formula  space group  case  functional  remark  result
Zr-Ag-Zn compound ZrAgZn₁₁  #12  -  r2SCAN  -  absorption of a small sphere in water (400 to 700 nm) 9.8 μm²/μm³; absorption of a small sphere in water (700 to 1350 nm) 4.6 μm²/μm³
Mg-Ag-Ga compound MgAg₈Ga₆  #148  -  r2SCAN  -  states at the Fermi level per eV per atom of its element (Ag 4d) 0.050; states at the Fermi level per eV per atom of its element (Ga 4s) 0.090; states at the Fermi level per eV per atom of its element (Ga 4p) 0.40
Mg₂ZnHgSSe₃  #6  -  LMBJ  -  hole mass (harmonic mean over directions) 0.485 m_e
Ca2NiWO6  P21/c  -  r2SCAN+U shifted to the HSE06 gap  -  refractive index at long wavelengths 2.13; electronic permittivity 4.55; refractive index at 589 nm 2.20; birefringence at long wavelengths 0.019; birefringence at 589 nm 0.022; Abbe number 23
Sc2TiAs3  I4/mmm  -  r2SCAN  metallic, and in good metals electrons carry most of the heat  bulk over shear modulus 1.51; longitudinal sound speed 6.00 km/s; transverse sound speed 3.56 km/s; mean sound speed 3.94 km/s; Debye temperature 437 K; minimum lattice thermal conductivity 1.0 W/(m K)
CsTa₃O₆(SeO₃)₂  #164  v_Ta, 2d (1/3, 2/3, z) with z = 0.3, growth limit where the defect's ΔH_f is lowest  r2SCAN with HSE06 band edges  -  formation energy with Fermi level at valence band top (charge 0) 5.90 eV; formation energy with Fermi level at valence band top (charge -1) 8.06 eV; formation energy with Fermi level at valence band top (charge -3) 11.48 eV; formation energy with Fermi level at valence band top (charge -4) 13.38 eV; formation energy with Fermi level at valence band top (charge -5) 14.30 eV
Sr₂CoTaO₆ (strontium cobalt tantalum oxide)  #225  Hᵢ  r2SCAN with HSE06 band edges  -  zero phonon line (hole capture at charge 0) 2.98 eV; mean phonon energy (hole capture at charge 0) 96 meV; emission peak if radiative (hole capture at charge 0) 2.35 eV
Sr2CoWO6  P21/c  -  r2SCAN+U  -  gap slope with pressure -26.4 meV/GPa; calculated gap slope with log volume 3.93 eV; calculated least direct gap slope with log volume 3.94 eV; log moment slope with log volume 0.00; hydrostatic bulk modulus 149 GPa
Ta-Ti-Co compound TaTiCo₆  #25  -2% (001) biaxial strain  EAM (force field)  -  volume 12.2 Å³/atom
Tl2PtBr5Cl  I4mm  -  PET-OMAD-S (machine-learned potential)  -  formation energy -0.71 eV/atom
amorphous aluminum hafnium tantalum niobium oxide (Al₀.₂₇Hf₀.₂₆Ta₀.₂₄Nb₀.₂₃O₂.₁)  -  -  r2SCAN with HSE06's shift  a learned potential made the glass  calculated Tauc gap 4.45 eV; refractive index at 633 nm 1.975
Sr₃Bi₂Te₂S₄  #166  -  r2SCAN+rVV10  -  isochoric specific heat at 298 K 0.247 J/(g K)
Sc₅Cu₂Sb (scandium copper antimonide)  #140  -  r2SCAN  -  interband ε2 (3 eV) 9.0; interband ε2 (5 eV) 7.0
α-PbO  -  vanadium substituting for lead  HSE06  -  emission width at 300 K (electron capture at charge +2) 0.59 eV
Lu₆WO₁₂ (lutetium tungsten oxide)  #148  -  HSE06  -  calculated least direct gap 4.59 eV; density 9.68 g/cm³; energy above competing phases -8 meV/atom
Fr₃MnH₆ (francium manganese hydride)  #225  -  r2SCAN  -  permittivity at 633 nm (ε1) 2.6; permittivity at 633 nm (ε2) 0.58